Calculated properties

According to DFT (r2SCAN), Ti4FeSi (P4/mcc, no. 124) has an energy above hull (E_hull) of 98 meV per atom, an atomization energy per atom of 5.01 eV/atom, a N(EF) of 0.65 per eV per atom, a γ_bare of 9.24 mJ/(mol K²) and a crystal density of 4.95 g/cm3.
According to DFT (r2SCAN), LaYNi2Ge4 (Amm2, no. 38) has an energy above hull (E_hull) of 5 meV per atom, an atomization energy per atom of 4.88 eV/atom, a N(EF) of 0.42 per eV per atom, a γ_bare of 8.00 mJ/(mol K²) and a crystal density of 7.15 g/cm3.
According to DFT (r2SCAN), La6Ru2Ga (C2/m, no. 12) has an energy above hull (E_hull) of 70 meV per atom, an atomization energy per atom of 4.66 eV/atom, a N(EF) of 0.95 per eV per atom, a γ_bare of 20.16 mJ/(mol K²) and a crystal density of 7.23 g/cm3.
At the PBEsol+DMFT level, Ni2ZnAl2 (P-3m1, no. 164) shows a Sommerfeld coefficient of 5.190 mJ/(mol K²).
According to DFT (r2SCAN), Mn4Pd5Au (C2/m) has an energy above hull (E_hull) of 15 meV per atom, an atomization energy per atom of 4.17 eV/atom, a N(EF) of 0.18 per eV per atom, a γ_bare of 4.2 mJ/(mol K²), a crystal density of 10.46 g/cm3 and a DFT+SOC formation energy of -0.490 eV/atom.
According to r2SCAN+rVV10, SmSbTe (P4/nmm, no. 129) (remark: 4f levels left out) has an energy above hull (E_hull) of 0.0 meV per atom, a N(EF) of 0.19 per eV per atom, a γ_bare of 1.32 mJ/(mol K²), a crystal density of 7.67 g/cm3 and a DFT+SOC formation energy of -1.378 eV/atom.
According to PBEsol+DMFT, the (001) face of Ta5Nb2 (I4/mmm, no. 139) (11.5-Å-thick slab) has a Sommerfeld coefficient of 20.216 mJ/(mol K²).
According to DFT (r2SCAN), Hf2ZnAl (Amm2) has an energy above hull (E_hull) of 31 meV per atom, an atomization energy per atom of 4.79 eV/atom, a N(EF) of 0.59 per eV per atom, a γ_bare of 5.56 mJ/(mol K²), a crystal density of 10.09 g/cm3 and a DFT+SOC formation energy of -0.343 eV/atom.
At the DFT (r2SCAN) level, ordered Ta0.2Nb0.8Mo (P4/mmm, no. 123) shows an energy above hull (E_hull) of 2 meV per atom, an atomization energy per atom of 6.33 eV/atom, a N(EF) of 0.58 per eV per atom, a γ_bare of 2.72 mJ/(mol K²), a crystal density of 10.3 g/cm3 and a DFT+SOC formation energy of -0.144 eV/atom.
At the DFT (r2SCAN) level, TiTaSn4 (I4/mcm) shows an energy above hull (E_hull) of 77 meV per atom, an atomization energy per atom of 4.35 eV/atom, a N(EF) of 0.63 per eV per atom, a γ_bare of 8.88 mJ/(mol K²), a crystal density of 8.64 g/cm3 and a DFT+SOC formation energy of -0.068 eV/atom.
At the r2SCAN+U level, VAsO2 (C2/m, no. 12) shows an energy above hull (E_hull) of 218 meV per atom, a N(EF) of 0.24 per eV per atom, a γ_bare of 2.24 mJ/(mol K²) and a crystal density of 5.33 g/cm3.
At the DFT (r2SCAN) level, Sc5Zr4Zn (P4/mmm) shows an energy above hull (E_hull) of 56 meV per atom, an atomization energy per atom of 4.48 eV/atom, a N(EF) of 1.02 per eV per atom, a γ_bare of 24.0 mJ/(mol K²) and a crystal density of 4.79 g/cm3.
According to DFT (r2SCAN), Mg3Zn8Ga (R3m, no. 160) has an energy above hull (E_hull) of 50 meV per atom, an atomization energy per atom of 1.72 eV/atom, a N(EF) of 0.28 per eV per atom, a γ_bare of 7.8 mJ/(mol K²) and a crystal density of 5.74 g/cm3.
At the DFT (r2SCAN) level, Bi2CuIrO8 (Cmmm, no. 65) shows a CV at 50 K of 48 J/(mol K), a CV at 100 K of 113 J/(mol K), a CV at 200 K of 198 J/(mol K), a CV at 298 K of 241 J/(mol K), a CV at 600 K of 282 J/(mol K) and a CV at 1000 K of 293 J/(mol K).
According to DFT (r2SCAN), ScCoIn (Cmcm, no. 63) has an energy above hull (E_hull) of 35 meV per atom, an atomization energy per atom of 4.06 eV/atom, a N(EF) of 0.33 per eV per atom, a γ_bare of 2.34 mJ/(mol K²) and a crystal density of 6.75 g/cm3.
At the DFT (r2SCAN) level, WNi9In2 (P4/mmm, no. 123) shows an energy above hull (E_hull) of 26 meV per atom, an atomization energy per atom of 4.63 eV/atom, a N(EF) of 0.24 per eV per atom, a γ_bare of 6.8 mJ/(mol K²), a crystal density of 10.65 g/cm3 and a DFT+SOC formation energy of -0.074 eV/atom.